Rb2HgZrCl6 (R-3) by hybrid DFT (HSE06) → computed bandgap energy 3.06 eV
Au1 Fe2 Pd1 (P4/mmm) by DFT (r2SCAN) → computed bandgap energy 0.00 eV